DFT results

Formula, Symmetry, System, Functional, Remark, Result
Ba2BN2F, Pnma, "F_N defect, Wyck. 4c, x/a = 0.31, y/b = 0.25, z/c = 0.74", r²SCAN with HSE06 band edges, -, ZPL (e⁻ capture at q = +2) 2.58 eV; relaxation energy for electron capture in charge state +2 1.87 eV; mean phonon energy of the q → q − 1 electron-capture transition with q = +2 29 meV; Huang–Rhys factor (lower bound) for electron capture in the +2 charge state 65.3
LiNbO3-type magnesium metastannate, -, V_Mg defect, r²SCAN with HSE06 band edges, -, ZPL (e⁻ capture at q = -1) 2.04 eV; relaxation energy for electron capture in charge state -1 1.08 eV; mean phonon energy of the q → q − 1 electron-capture transition with q = -1 56 meV; Huang–Rhys factor (lower bound) for electron capture in the -1 charge state 19.2; classical barrier height E_b for radiationless electron capture at defect charge -1 0.21 eV; emission peak energy for radiative electron capture in charge state -1 0.95 eV
CaLaAgTe3, P21/m, "V_Te defect, Wyckoff position 2e at (0.75, 0.25, 1.0)", r²SCAN+rVV10 with HSE06 band edges, further charges may be stable, ZPL (e⁻ capture at q = +1) 0.71 eV; relaxation energy for electron capture in charge state +1 0.40 eV; mean phonon energy of the q → q − 1 electron-capture transition with q = +1 12 meV; Huang–Rhys factor (lower bound) for electron capture in the +1 charge state 33.4; classical barrier height E_b for radiationless electron capture at defect charge +1 0.06 eV
Ba2Mg3F10, C2/m, "V_Ba defect, 4i site at (0.11, 0, 0.72)", r²SCAN with HSE06 band edges, further charges may be stable, ZPL (e⁻ capture at q = -1) 6.51 eV; relaxation energy for electron capture in charge state -1 1.89 eV; mean phonon energy of the q → q − 1 electron-capture transition with q = -1 41 meV; Huang–Rhys factor (lower bound) for electron capture in the -1 charge state 46.3; classical barrier height E_b for radiationless electron capture at defect charge -1 2.82 eV; emission peak energy for radiative electron capture in charge state -1 4.62 eV
SrY2O4, Cmcm, Mn on Y's site, r²SCAN with HSE06 band edges, further charges may be stable, ZPL (e⁻ capture at q = +1) 2.76 eV; relaxation energy for electron capture in charge state +1 1.37 eV; mean phonon energy of the q → q − 1 electron-capture transition with q = +1 67 meV; Huang–Rhys factor (lower bound) for electron capture in the +1 charge state 20.6; classical barrier height E_b for radiationless electron capture at defect charge +1 0.35 eV; emission peak energy for radiative electron capture in charge state +1 1.39 eV
strontium orthogermanate (Sr2GeO4), P21/c, "N_O defect, Wyckoff position 4e at (0.28, 0.52, 0.06)", DFT-HSE06, -, zero-phonon transition energy for hole capture by the q = -1 defect 3.03 eV; Franck–Condon relaxation energy on hole trapping by the -1 charge state 1.21 eV; average vibrational quantum for hole capture by a center of charge -1 53 meV; lower bound on the HR factor for hole capture at charge -1 22.7; crossing-point barrier for nonradiative multiphonon hole capture by the center in charge state -1 0.68 eV; emission maximum assuming radiative hole capture by a center of charge -1 1.81 eV
Na3DyCl6, P21/c, interstitial Na, r²SCAN+rVV10 with HSE06 band edges, further charges may be stable, zero-phonon transition energy for hole capture by the q = 0 defect 5.49 eV; Franck–Condon relaxation energy on hole trapping by the 0 charge state 1.04 eV; average vibrational quantum for hole capture by a center of charge 0 26 meV; lower bound on the HR factor for hole capture at charge 0 40.1; crossing-point barrier for nonradiative multiphonon hole capture by the center in charge state 0 4.76 eV; emission maximum assuming radiative hole capture by a center of charge 0 4.45 eV
matlockite-type SrClF, P4/nmm, F vacancy, r²SCAN with HSE06 band edges, -, zero-phonon transition energy for hole capture by the q = 0 defect 5.35 eV; average vibrational quantum for hole capture by a center of charge 0 25 meV; emission maximum assuming radiative hole capture by a center of charge 0 3.96 eV
Li2ZnSnSe4, Pc, "Se vacancy, site 2a at 0.87 0.35 0.75", r²SCAN with HSE06 band edges, further charges may be stable, ZPL (e⁻ capture at q = +1) 1.80 eV; relaxation energy for electron capture in charge state +1 0.74 eV; mean phonon energy of the q → q − 1 electron-capture transition with q = +1 21 meV; Huang–Rhys factor (lower bound) for electron capture in the +1 charge state 34.8; classical barrier height E_b for radiationless electron capture at defect charge +1 0.39 eV; emission peak energy for radiative electron capture in charge state +1 1.07 eV
CaMg3SiN4, I41/a, "Mg vacancy, site 16f at 0.02 0.09 0.06", r²SCAN with HSE06 band edges, -, ZPL (e⁻ capture at q = -1) 2.28 eV; relaxation energy for electron capture in charge state -1 0.67 eV; mean phonon energy of the q → q − 1 electron-capture transition with q = -1 67 meV; Huang–Rhys factor (lower bound) for electron capture in the -1 charge state 10.0; classical barrier height E_b for radiationless electron capture at defect charge -1 0.96 eV; emission peak energy for radiative electron capture in charge state -1 1.60 eV
barium magnesium carbonate (BaMg(CO3)2), R-3, Mg_Ba defect, r²SCAN with HSE06 band edges, further charges may be stable, ZPL (e⁻ capture at q = +1) 4.84 eV; relaxation energy for electron capture in charge state +1 1.44 eV; mean phonon energy of the q → q − 1 electron-capture transition with q = +1 91 meV; classical barrier height E_b for radiationless electron capture at defect charge +1 2.02 eV; emission peak energy for radiative electron capture in charge state +1 3.40 eV; luminescence band width at 300 K for capture of an electron by the defect with charge +1 0.88 eV
Sr3AlAs3, Cmce, "C_As defect, site (0, 0.21, 0.4), multiplicity 8, Wyckoff letter f", r²SCAN+rVV10 with HSE06 band edges, -, ZPL (e⁻ capture at q = 0) 1.14 eV; relaxation energy for electron capture in charge state 0 0.37 eV; mean phonon energy of the q → q − 1 electron-capture transition with q = 0 32 meV; Huang–Rhys factor (lower bound) for electron capture in the 0 charge state 11.5; classical barrier height E_b for radiationless electron capture at defect charge 0 0.40 eV; emission peak energy for radiative electron capture in charge state 0 0.77 eV
orthorhombic scandium tungstate, -, O_i defect, r²SCAN with HSE06 band edges, further charges may be stable, zero-phonon transition energy for hole capture by the q = -2 defect 3.00 eV; Franck–Condon relaxation energy on hole trapping by the -2 charge state 1.36 eV; average vibrational quantum for hole capture by a center of charge -2 40 meV; lower bound on the HR factor for hole capture at charge -2 34.1; crossing-point barrier for nonradiative multiphonon hole capture by the center in charge state -2 0.50 eV; emission maximum assuming radiative hole capture by a center of charge -2 1.64 eV
Cd2Ge2As3P, C2, Ge_Cd defect, r²SCAN+rVV10 with HSE06 band edges, further charges may be stable, zero-phonon transition energy for hole capture by the q = +1 defect 0.54 eV; Franck–Condon relaxation energy on hole trapping by the +1 charge state 0.24 eV; average vibrational quantum for hole capture by a center of charge +1 23 meV; lower bound on the HR factor for hole capture at charge +1 10.6; crossing-point barrier for nonradiative multiphonon hole capture by the center in charge state +1 0.09 eV; emission maximum assuming radiative hole capture by a center of charge +1 0.29 eV
C8H8Cu2N8, P21/c, "Si_N defect, Wyckoff position 4e at (0.32, 0.04, 0.6)", r²SCAN+rVV10 with HSE06 band edges, -, ZPL (e⁻ capture at q = 0) 2.13 eV; relaxation energy for electron capture in charge state 0 1.35 eV; mean phonon energy of the q → q − 1 electron-capture transition with q = 0 44 meV; classical barrier height E_b for radiationless electron capture at defect charge 0 0.11 eV; emission peak energy for radiative electron capture in charge state 0 0.79 eV; luminescence band width at 300 K for capture of an electron by the defect with charge 0 0.69 eV
Cd2GeSiP4, I-4, V_Si defect, r²SCAN with HSE06 band edges, -, zero-phonon transition energy for hole capture by the q = -1 defect 1.57 eV; Franck–Condon relaxation energy on hole trapping by the -1 charge state 0.34 eV; average vibrational quantum for hole capture by a center of charge -1 16 meV; crossing-point barrier for nonradiative multiphonon hole capture by the center in charge state -1 1.10 eV; emission maximum assuming radiative hole capture by a center of charge -1 1.23 eV; emission FWHM at 300 K for hole capture in charge state -1 0.32 eV
rhombohedral YOF, R-3m, Zr on Y's site, r²SCAN with HSE06 band edges, -, zero-phonon transition energy for hole capture by the q = 0 defect 5.52 eV; Franck–Condon relaxation energy on hole trapping by the 0 charge state 1.23 eV; average vibrational quantum for hole capture by a center of charge 0 63 meV; lower bound on the HR factor for hole capture at charge 0 19.5; crossing-point barrier for nonradiative multiphonon hole capture by the center in charge state 0 3.74 eV; emission maximum assuming radiative hole capture by a center of charge 0 4.29 eV
cubic double perovskite strontium aluminum niobate, -, La_Sr defect, r²SCAN with HSE06 band edges, further charges may be stable, zero-phonon transition energy for hole capture by the q = 0 defect 3.95 eV; Franck–Condon relaxation energy on hole trapping by the 0 charge state 0.86 eV; average vibrational quantum for hole capture by a center of charge 0 86 meV; crossing-point barrier for nonradiative multiphonon hole capture by the center in charge state 0 2.81 eV; emission maximum assuming radiative hole capture by a center of charge 0 3.10 eV; emission FWHM at 300 K for hole capture in charge state 0 0.66 eV
Ba2Ho(BO3)2Cl, P21/m, "Si on B's site, site 2e at 0.62 0.25 0.27", r²SCAN with HSE06 band edges, -, zero-phonon transition energy for hole capture by the q = 0 defect 4.29 eV; Franck–Condon relaxation energy on hole trapping by the 0 charge state 2.39 eV; average vibrational quantum for hole capture by a center of charge 0 50 meV; crossing-point barrier for nonradiative multiphonon hole capture by the center in charge state 0 0.38 eV; emission maximum assuming radiative hole capture by a center of charge 0 1.90 eV; emission FWHM at 300 K for hole capture in charge state 0 0.94 eV
BGO (bismuth germanate), -, Sb_Ge defect, r²SCAN with HSE06 band edges, -, ZPL (e⁻ capture at q = 0) 2.82 eV; relaxation energy for electron capture in charge state 0 1.70 eV; mean phonon energy of the q → q − 1 electron-capture transition with q = 0 41 meV; Huang–Rhys factor (lower bound) for electron capture in the 0 charge state 41.8; emission peak energy for radiative electron capture in charge state 0 1.13 eV
Ta9VO25, I-4, "Cl_O defect, Wyckoff position 8g (0.06, 0.43, 0.49)", r²SCAN with HSE06 band edges, -, zero-phonon transition energy for hole capture by the q = 0 defect 2.94 eV; Franck–Condon relaxation energy on hole trapping by the 0 charge state 1.06 eV; average vibrational quantum for hole capture by a center of charge 0 82 meV; lower bound on the HR factor for hole capture at charge 0 13.0; crossing-point barrier for nonradiative multiphonon hole capture by the center in charge state 0 0.83 eV; emission maximum assuming radiative hole capture by a center of charge 0 1.88 eV
CaAs2O6, P-31m, Si_As defect, r²SCAN with HSE06 band edges, further charges may be stable, ZPL (e⁻ capture at q = 0) 3.79 eV; relaxation energy for electron capture in charge state 0 1.31 eV; mean phonon energy of the q → q − 1 electron-capture transition with q = 0 67 meV; Huang–Rhys factor (lower bound) for electron capture in the 0 charge state 19.5; classical barrier height E_b for radiationless electron capture at defect charge 0 1.17 eV; emission peak energy for radiative electron capture in charge state 0 2.48 eV